Computed values

According to r2SCAN+U+rVV10, CuCrF8 [Cmcm, no. 63] (remark: the magnetic order is undecided) has a total magnetization per formula unit of 0.00 Bohr magnetons.
At the r2SCAN+SOC level, Pd2CoIn [P4/mmm] (remark: another spin order may be lower) shows a total magnetization per formula unit of 1.95 Bohr magnetons.